With SevenNet-l3i5 (machine-learned potential), we obtain for MoW3Co8 [P-4m2] a volume of the unit cell of 145.5 Å³ and a number of formula units Z of 1.